crystal & symmetry & system & theory & remark & result & observed \\
\hline
Ge2 O6 Ti1 & C2/c & substitutional vanadium impurity at the Ti site, growth conditions giving the lowest defect formation energy & r²SCAN with HSE06 band edges & further charges may be stable & midgap formation energy 0.34 eV & - \\
Mo3 S4 & R-3 & - & LAK & - & theoretical bandgap energy 0.00 eV & band gap 0 eV (Mo6PbS8 type, a metal, no gap) \\
B2 NiAl & Pm-3m & +2% uniaxial strain along [110] & optB88-vdW & - & lowest ω_opt(Γ) (< 0 if imaginary) 262.9 cm-1 & - \\
PrIrIn5 & P4/mmm & (100) surface, ending in half a plane of In over PrIrIn2 & r²SCAN & - & tensile surface stress τ averaged over in-plane directions 1.6 N/m & - \\
Al1 Pb1 Y4 Zn4 & P4/m & (100) biaxial strain, ε = -0.8% & PET-MAD-S 1.6 (machine-learned potential) & - & cell volume per atom 22.0 Å^3/atom & - \\
Cr1 Ge1 Se3 & P2_1/m & - & r²SCAN+rVV10 shifted to the HSE06 gap & - & principal refractive index at 589 nm (axis inclined 7° to c) 3.85; nb(589 nm) 5.25; n (λ = 589 nm, E nearly ⊥ bc) 6.21 & - \\
Co1 F6 Ir1 & R-3 & - & GW (G0W0 from r²SCAN) & - & quasi-particle pole strength at the valence band top 0.50; spectral weight of the quasiparticle peak at the CBM 0.64 & - \\
Al10 Ca1 Ru2 & Cmcm & - & r²SCAN & - & L* 81; a* coordinate in CIELAB color space -2; color parameter b* -1; C* 2 & - \\